Calculated properties

ZrPbLa$_{2}$O$_{6}$ in R3, rhombohedral was studied in SevenNet-0 (machine-learned potential), where its unit cell volume (hexagonal axes, 30 atoms) equals 508.4 Å³ and its volume per atom equals 16.95 Å³.
Within SevenNet-0 (machine-learned potential), Ti3NbIr4Co4 in Imm2 is found to have a conventional cell volume (24 atoms) of 323.7 Å³.
SnGeSi$_{6}$ in Pm, monoclinic was studied in optPBE-vdW, where its cell volume V equals 181.2 Å³ and its number of atoms in the cell equals 8.
monoclinic CaC$_{2}$-III was studied in PET-MAD-S 1.6 (machine-learned potential), where its unit cell volume equals 197.6 Å³ and its number of formula units Z equals 4.
Within r2SCAN, Li5Ga4 in P-3m1 is found to have a volume of the conventional unit cell (9 atoms) of 132.9 Å³.
Within r2SCAN, SnBi$_{2}$O$_{5}$ in Cmc2$_{1}$, orthorhombic is found to have a unit cell volume of 509.1 Å³ and a number of atoms in the cell of 32.
B2 TlY was studied in PBE, where its volume of the unit cell equals 54.99 Å³, its number of formula units Z equals 1 and its volume per atom equals 27.50 Å³.
CuYBaTe$_{3}$ in Cmcm, orthorhombic was studied in r²SCAN+rVV10, where its volume of the unit cell (24 atoms) equals 740.6 Å³ and its volume per atom equals 30.86 Å³.
V$_{4}$Al$_{2}$O$_{9}$ in C2/c, monoclinic was studied in r²SCAN+U, where its unit-cell volume (60 atoms) equals 576.6 Å³.
PtRuHfSc in F$\bar{4}$3m, cubic was studied in HSE06, where its cell volume equals 275.4 Å³, its number of atoms in the cell equals 16 and its volume per atom equals 17.21 Å³.
Within MACE-MPA-0 (machine-learned potential), Cu$_{2}$WTi in P4/mmm, tetragonal is found to have a unit cell volume (4 atoms) of 57.10 Å³.
Within rev-vdW-DF2, ZnMg$_{3}$ in Pm$\bar{3}$m, cubic is found to have a unit-cell volume (4 atoms) of 82.61 Å³.
LaSbSe in P4/nmm was studied in rev-vdW-DF2, where its unit cell volume (6 atoms) equals 167.1 Å³.
Ni$_{4}$PdPt in F$\bar{4}$3m, cubic was studied in EAM (force field), where its unit cell volume (Z = 4) equals 290.5 Å³ and its volume per atom equals 12.10 Å³.
Within AM05, Ga$_{2}$CuLaAg in I$\bar{4}$m2, tetragonal is found to have a unit cell volume (10 atoms) of 192.5 Å³.
Sr$_{5}$O$_{6}$ in C2/m, monoclinic was studied in HSEsol, where its unit-cell volume equals 349.8 Å³ and its number of formula units Z equals 2.
Within HSE06+D3(BJ), Sb$_{2}$S$_{2}$Se in R3m, rhombohedral is found to have a conventional cell volume (hexagonal axes) of 354.3 Å³ and a number of formula units Z of 3.
Within r2SCAN, Nd2PdPb in Pnma is found to have a volume of the conventional unit cell of 454.4 Å³ and a number of atoms in the cell of 16.
Ag$_{2}$MgSrSi$_{2}$ in P$\bar{3}$m1, trigonal was studied in r²SCAN+rVV10, where its cell volume (Z = 1) equals 122.9 Å³.
Within r²SCAN+rVV10, LaTeI in Pmmn, orthorhombic is found to have a conventional cell volume (6 atoms) of 258.1 Å³ and a volume per atom of 43.02 Å³.
Within SevenNet-l3i5 (machine-learned potential), ZnLuCa in I4mm, tetragonal is found to have a cell volume of 161.6 Å³ and a number of atoms in the cell of 6.
Au$_{3}$Na$_{2}$KSbP in R3m, rhombohedral was studied in BEEF-vdW, where its cell volume (hexagonal axes) equals 630.8 Å³ and its number of atoms in the cell equals 24.
Zn$_{2}$GeTe$_{4}$ in P$\bar{3}$m1, trigonal was studied in r²SCAN+rVV10, where its conventional cell volume (7 atoms) equals 203.6 Å³.
Within PBEsol, MoWC$_{2}$ in Pmm2, orthorhombic is found to have a unit cell volume (4 atoms) of 41.00 Å³.
Within PBE0, CrBa$_{2}$SbO$_{6}$ in Fm$\bar{3}$m, cubic is found to have a conventional cell volume (Z = 4) of 519.2 Å³.
Hg$_{2}$CdZnI$_{8}$ in I$\bar{4}$2m, tetragonal was studied in PET-OMAD-S+D3(BJ) (machine-learned potential), where its cell volume equals 853.1 Å³ and its number of formula units Z equals 2.
Ga$_{2}$InAs$_{3}$ in C222$_{1}$, orthorhombic was studied in MACE-MPA-0 (machine-learned potential), where its unit-cell volume equals 617.0 Å³ and its number of formula units Z equals 4.
Within r²SCAN+rVV10, WOSe in P3m1, trigonal is found to have a unit cell volume of 49.11 Å³, a number of atoms in the cell of 3 and a volume per atom of 16.37 Å³.
Within r²SCAN+rVV10, FeF4 in Cmmm (remark: not the ground state) is found to have a unit cell volume (10 atoms) of 120.8 Å³.
TmPt2 in Fd-3m was studied in r²SCAN+D3, where its unit cell volume (24 atoms) equals 430.3 Å³.
GeSnSSe in P4/mmm was studied in LDA, where its unit cell volume equals 88.89 Å³ and its number of formula units Z equals 1.
Within SevenNet-0 (machine-learned potential), Ta4Ti2SnPb in C2 is found to have a unit cell volume (32 atoms) of 603.9 Å³.